| Formula | Space group | Theory | Remark | Result |
|---|---|---|---|---|
| RbO2H2F | P-421m, no. 113 | DFT (r2SCAN) | - | energy above hull (E_hull) 146 meV per atom; cohesive energy 3.36 eV/atom; ρ 2.91 g/cm^3 |
| RbCr2Cl6 | P-31m, no. 162 | r2SCAN+U+rVV10 | - | energy above hull (E_hull) 52 meV per atom; ρ 2.68 g/cm^3 |
| CaSiN2 | Pbca, no. 61 | DFT (r2SCAN) | - | energy above hull (E_hull) 14 meV per atom; cohesive energy 5.52 eV/atom; ρ 3.31 g/cm^3 |
| C12H9Cl2N3O4 | P-1 | r2SCAN+rVV10 | - | energy above hull (E_hull) 245 meV per atom; cohesive energy 5.07 eV/atom; ρ 1.75 g/cm^3 |
| Tl4MnBr6 | P4/mnc, no. 128 | r2SCAN+U+rVV10 | - | energy above hull (E_hull) 2 meV per atom; ρ 6.64 g/cm^3; formation energy with SOC -0.983 eV/atom |
| Ra2NiPoO6 | R-3m | r2SCAN+U | - | energy above hull (E_hull) 0.0 meV per atom; ρ 8.79 g/cm^3; formation energy with SOC -1.834 eV/atom |
| Ag3TaBr2Cl6 | C2/m | r2SCAN+rVV10 | - | energy above hull (E_hull) 36 meV per atom; cohesive energy 3.44 eV/atom; ρ 4.77 g/cm^3; formation energy with SOC -1.045 eV/atom |
| Tl2BaO2 | R-3m, no. 166 | r2SCAN+rVV10 | - | energy above hull (E_hull) 28 meV per atom; cohesive energy 4.08 eV/atom; ρ 8.63 g/cm^3; formation energy with SOC -1.502 eV/atom |
| La12Co5Pd | C2/m | r2SCAN+rVV10 | - | energy above hull (E_hull) 121 meV per atom; cohesive energy 4.46 eV/atom; ρ 6.28 g/cm^3 |
| Cs3Ag2UBr9 | P-3m1 | r2SCAN+U | - | energy above hull (E_hull) 27 meV per atom; ρ 4.76 g/cm^3 |
| K2AgSbCl8 | P-1 | r2SCAN+rVV10 | - | energy above hull (E_hull) 33 meV per atom; cohesive energy 2.88 eV/atom; ρ 2.98 g/cm^3; formation energy with SOC -1.349 eV/atom |
| CdNi4O8 | R-3m | r2SCAN+U | - | energy above hull (E_hull) 53 meV per atom; ρ 5.20 g/cm^3 |
| LiPaUSe4 | Imma | r2SCAN+rVV10 | - | energy above hull (E_hull) 66 meV per atom; cohesive energy 5.14 eV/atom; ρ 6.36 g/cm^3; formation energy with SOC -1.502 eV/atom |
| Ca2HfS4 | Pbam, no. 55 | DFT (r2SCAN) | - | energy above hull (E_hull) 24 meV per atom; cohesive energy 5.35 eV/atom; ρ 4.05 g/cm^3; formation energy with SOC -2.160 eV/atom |
| Tl3PmDy2Se6 | C2/m, no. 12 | r2SCAN+rVV10 | 4f levels left out | energy above hull (E_hull) 2 meV per atom; ρ 7.46 g/cm^3; formation energy with SOC -1.567 eV/atom |
| Na2CaCeTe4 | P2/m, no. 10 | r2SCAN+rVV10 | - | energy above hull (E_hull) 33 meV per atom; cohesive energy 3.80 eV/atom; ρ 4.77 g/cm^3; formation energy with SOC -1.447 eV/atom |
| CuInVO5 | P21/c | DFT (r2SCAN) | - | energy above hull (E_hull) 9 meV per atom; cohesive energy 5.04 eV/atom; ρ 5.18 g/cm^3 |
| Ca2FeN2 | C2/m, no. 12 | DFT (r2SCAN) | - | energy above hull (E_hull) 0.0 meV per atom; cohesive energy 4.58 eV/atom; ρ 3.49 g/cm^3 |
| RbNa5P2 | Immm | r2SCAN+rVV10 | - | energy above hull (E_hull) 43 meV per atom; cohesive energy 2.10 eV/atom; ρ 1.84 g/cm^3 |
| Sr2NiF7 | P21/c, no. 14 | r2SCAN+U | - | energy above hull (E_hull) 1 meV per atom; ρ 4.53 g/cm^3 |
| C18H13F3INO2 | P-1, no. 2 | r2SCAN+rVV10 | - | energy above hull (E_hull) 296 meV per atom; cohesive energy 5.08 eV/atom; ρ 1.94 g/cm^3; formation energy with SOC -0.249 eV/atom |
| Ca3CdF8 | Pm-3m, no. 221 | DFT (r2SCAN) | - | energy above hull (E_hull) 2 meV per atom; cohesive energy 5.00 eV/atom; ρ 4.00 g/cm^3 |
| Rb2PbPuSe4 | P2/m | r2SCAN+rVV10 | - | energy above hull (E_hull) 0.0 meV per atom; cohesive energy 3.78 eV/atom; ρ 6.08 g/cm^3; formation energy with SOC -1.348 eV/atom |
| C11H13ClN2O5S | P-1, no. 2 | r2SCAN+rVV10 | - | energy above hull (E_hull) 374 meV per atom; cohesive energy 4.59 eV/atom; ρ 1.67 g/cm^3 |
| MnSb2Te4 | C2/m | r2SCAN+rVV10 | - | energy above hull (E_hull) 15 meV per atom; cohesive energy 2.96 eV/atom; ρ 6.15 g/cm^3; formation energy with SOC -0.229 eV/atom |
| C6H6Br2Cl2CuN4 | P21/c, no. 14 | r2SCAN+rVV10 | - | energy above hull (E_hull) 289 meV per atom; cohesive energy 4.34 eV/atom; ρ 2.60 g/cm^3 |
| P11H3 | Cm, no. 8 | r2SCAN+rVV10 | - | energy above hull (E_hull) 35 meV per atom; cohesive energy 3.26 eV/atom; ρ 2.14 g/cm^3 |
| Rb4MgPu3O12 | Im-3m, no. 229 | DFT (r2SCAN) | - | energy above hull (E_hull) 56 meV per atom; cohesive energy 4.96 eV/atom; ρ 7.04 g/cm^3; formation energy with SOC -2.610 eV/atom |
| KZrVF7 | Pnna, no. 52 | r2SCAN+U | - | energy above hull (E_hull) 7 meV per atom; ρ 3.72 g/cm^3 |
| KMnAmWO6 | P21, no. 4 | r2SCAN+U | - | energy above hull (E_hull) 1 meV per atom; ρ 7.97 g/cm^3 |
| LiSrNb2O6F | I-4m2, no. 119 | DFT (r2SCAN) | - | energy above hull (E_hull) 41 meV per atom; cohesive energy 6.20 eV/atom; ρ 4.41 g/cm^3 |
| Ba4CaAg | C2/c, no. 15 | DFT (r2SCAN) | - | energy above hull (E_hull) 71 meV per atom; cohesive energy 2.22 eV/atom; ρ 3.64 g/cm^3 |